| compound | space group | theory | result |
|---|---|---|---|
| hafnium ruthenium zinc germanide (HfRu4Zn2Ge) | P4/mmm | AM05 | unit cell volume (8 atoms) 111.6 Å³ |
| intermetallic Ag3Al7 | C2/m | PET-OMAD-S (machine-learned potential) | unit cell volume 324.5 Å³; number of formula units Z 2 |
| hcp Ag | P63/mmc | DFT-r2SCAN | unit cell volume 34.74 Å³; number of atoms in the cell 2 |
| Ga3BAs4 | Cm | GFN1-xTB (tight binding) | unit cell volume 336.1 Å³; number of formula units Z 2; volume per atom 21.01 Å³ |
| intermetallic Mo3IrCuAl3 | P3m1 | TM | unit cell volume (Z = 1) 123.7 Å³; volume per atom 15.46 Å³ |
| trirhenium nonachloride (ReCl3) | R-3m | DFT (LDA) | unit cell volume (hexagonal axes) 1763 Å³; number of formula units Z 18 |
| Ni(N2H4)3(NO3)2 | P-3c1 | r2SCAN+rVV10 | unit cell volume (Z = 2) 413.6 Å³ |
| thallium aluminum chromium fluoride (Tl2AlCrF6) | I4/mmm | r2SCANh | unit cell volume (20 atoms) 307.6 Å³; volume per atom 15.38 Å³ |
| Cu2ScAlO4 | C2/m | DFT-r2SCAN | unit cell volume 181.1 Å³; number of formula units Z 2 |
| BiPtS3 | P3 | r2SCAN+rVV10 | unit cell volume (Z = 15) 1685 Å³ |
| SnO2 | P-3m1 | DFT-r2SCAN | unit cell volume (3 atoms) 41.91 Å³ |
| hafnium zirconium bromide (HfZrBr8) | P2 | r2SCAN+rVV10 | unit cell volume (10 atoms) 319.3 Å³; volume per atom 31.93 Å³ |
| Hg3Zn3Se2S2Te2 | Cm | DFT-r2SCAN | unit cell volume 643.5 Å³; number of atoms in the cell 24 |
| intermetallic BaPd2In5 | Immm | DFT-r2SCAN | unit cell volume 392.6 Å³; number of atoms in the cell 16 |
| GaInAsSb | P3m1 | PET-OMat-S (machine-learned potential) | unit cell volume (12 atoms) 358.8 Å³ |
| SrZn2PAs | P4mm | DFT-PBEsol | unit cell volume (5 atoms) 116.8 Å³; volume per atom 23.37 Å³ |